Simulation summary

| compound | symmetry | theory | cell volume V (20 atoms) [Å³] |
|---|---|---|---|
| PbBa3S4O12 | Pm | PBEsol | 315.2 |